Within DFT (r2SCAN), RhSi4P4 (P1) is found to have a ρλ product along the least favorable axis of 30.4 ×10⁻¹⁶ Ω m².

Al2Zr5Sb (I4/mcm) was studied in DFT (r2SCAN), where its ρλ product along the least favorable axis equals 25.6 ×10⁻¹⁶ Ω m².